{"formula": "Sr5Bi3", "sg": "P63/mcm", "xc": "r²SCAN+rVV10", "spin contribution to the total magnetic moment with SOC [μB per formula unit]": 0.94}
{"formula": "Bi2TeS2", "sg": "R3m", "xc": "r²SCAN with spin–orbit coupling", "remark": "The undoped crystal's own electrons and holes change the coefficient by 10 μV/K or more up to 10¹⁸ per cm³ at 300 K, up to 10¹⁹ at 600 K and up to 10²⁰ at 900 K, and the second set's often at heavier doping and lower temperature too. Those values, of which some even have their sign reversed, hang on the gap, and on giving electrons and holes the same relaxation time. r2SCAN usually makes a gap too narrow. HSE06 gives these bands a gap of 0.31 eV", "intrinsic σ/τ at 300 K [×10¹⁸ per Ω m s]": 0.020, "intrinsic σ/τ at 600 K [×10¹⁸ per Ω m s]": 0.42, "intrinsic σ/τ at 900 K [×10¹⁸ per Ω m s]": 1.5}
{"formula": "Ag2BiZnF8", "sg": "P2/m", "xc": "DFT-r2SCAN", "convex hull distance ΔE_hull [meV/atom]": 78, "crystal binding energy relative to isolated atoms [eV atom⁻¹]": 3.35, "ρ [g/cm³]": 6.30, "formation energy with SOC [eV atom⁻¹]": -1.924}
{"formula": "sillenite Bi12SiO20", "case": "hole transport", "xc": "HSE06 with spin–orbit coupling", "Seebeck coefficient at 300 K and a carrier concentration of 1e+18 cm⁻³ [uV/K]": 612, "Seebeck coefficient at 300 K and a carrier concentration of 1e+19 cm⁻³ [uV/K]": 415, "Seebeck coefficient at 300 K and a carrier concentration of 1e+20 cm⁻³ [uV/K]": 228, "Seebeck coefficient at 300 K and a carrier concentration of 1e+21 cm⁻³ [uV/K]": 80}